{"compound": "MnRh4Ga5", "space_group": "P4/mmm", "method": "DFT-r2SCAN", "remark": "metallic, and in good metals electrons carry most of the heat", "bulk over shear modulus": 2.54, "longitudinal sound speed [km/s]": 5.10, "transverse sound speed [km/s]": 2.59, "mean sound speed [km/s]": 2.91, "Debye temperature [K]": 362, "minimum lattice thermal conductivity [W/(m K)]": 1.0}
{"compound": "SrZnO2", "space_group": "R-3m", "method": "DFT-r2SCAN", "bulk over shear modulus": 4.74, "longitudinal sound speed [km/s]": 4.52, "transverse sound speed [km/s]": 1.84, "mean sound speed [km/s]": 2.08, "Debye temperature [K]": 233, "minimum lattice thermal conductivity [W/(m K)]": 0.65}
{"compound": "orthorhombic La2NiAu", "space_group": "#26", "method": "DFT-r2SCAN", "remark": "metallic, and in good metals electrons carry most of the heat", "bulk over shear modulus": 4.82, "longitudinal sound speed [km/s]": 3.13, "transverse sound speed [km/s]": 1.26, "mean sound speed [km/s]": 1.43, "Debye temperature [K]": 145, "minimum lattice thermal conductivity [W/(m K)]": 0.36}
{"compound": "hexagonal Zr6RuGa2", "space_group": "#189", "method": "DFT-r2SCAN", "remark": "metallic, and in good metals electrons carry most of the heat", "bulk over shear modulus": 2.19, "longitudinal sound speed [km/s]": 5.07, "transverse sound speed [km/s]": 2.70, "mean sound speed [km/s]": 3.02, "Debye temperature [K]": 330, "minimum lattice thermal conductivity [W/(m K)]": 0.78}
{"compound": "BaPdZn", "space_group": "P-6m2", "method": "DFT-r2SCAN", "remark": "metallic, and in good metals electrons carry most of the heat", "bulk over shear modulus": 2.54, "longitudinal sound speed [km/s]": 3.37, "transverse sound speed [km/s]": 1.71, "mean sound speed [km/s]": 1.92, "Debye temperature [K]": 191, "minimum lattice thermal conductivity [W/(m K)]": 0.42}
{"compound": "trigonal Sn2GeTe3", "space_group": "#164", "method": "r2SCAN+rVV10", "bulk over shear modulus": 1.36, "longitudinal sound speed [km/s]": 3.90, "transverse sound speed [km/s]": 2.38, "mean sound speed [km/s]": 2.63, "Debye temperature [K]": 252, "minimum lattice thermal conductivity [W/(m K)]": 0.50}
{"compound": "tetragonal SrLa3Zn2", "space_group": "#123", "method": "DFT-r2SCAN", "remark": "metallic, and in good metals electrons carry most of the heat", "bulk over shear modulus": 1.75, "longitudinal sound speed [km/s]": 3.15, "transverse sound speed [km/s]": 1.79, "mean sound speed [km/s]": 1.99, "Debye temperature [K]": 184, "minimum lattice thermal conductivity [W/(m K)]": 0.36}
{"compound": "rhombohedral C18H6Mg3O12", "space_group": "#148", "method": "r2SCAN+rVV10", "bulk over shear modulus": 3.09, "longitudinal sound speed [km/s]": 7.06, "transverse sound speed [km/s]": 3.35, "mean sound speed [km/s]": 3.77, "Debye temperature [K]": 530, "minimum lattice thermal conductivity [W/(m K)]": 1.7}
{"compound": "LaYCu2Ge2", "space_group": "P-3m1", "method": "DFT-r2SCAN", "remark": "metallic, and in good metals electrons carry most of the heat", "bulk over shear modulus": 1.59, "longitudinal sound speed [km/s]": 4.95, "transverse sound speed [km/s]": 2.90, "mean sound speed [km/s]": 3.21, "Debye temperature [K]": 350, "minimum lattice thermal conductivity [W/(m K)]": 0.80}
{"compound": "rhombohedral SrPtF6", "space_group": "#166", "method": "DFT-r2SCAN", "bulk over shear modulus": 2.70, "longitudinal sound speed [km/s]": 4.00, "transverse sound speed [km/s]": 1.99, "mean sound speed [km/s]": 2.23, "Debye temperature [K]": 281, "minimum lattice thermal conductivity [W/(m K)]": 0.79}
{"compound": "monoclinic C10H10ClNO3", "space_group": "#4", "method": "r2SCAN+rVV10", "bulk over shear modulus": 2.70, "longitudinal sound speed [km/s]": 3.68, "transverse sound speed [km/s]": 1.83, "mean sound speed [km/s]": 2.06, "Debye temperature [K]": 291, "minimum lattice thermal conductivity [W/(m K)]": 0.92}
{"compound": "huntite-type GdFe3(BO3)4", "method": "r2SCAN+U", "bulk over shear modulus": 3.07, "longitudinal sound speed [km/s]": 7.49, "transverse sound speed [km/s]": 3.57, "mean sound speed [km/s]": 4.02, "Debye temperature [K]": 554, "minimum lattice thermal conductivity [W/(m K)]": 1.7}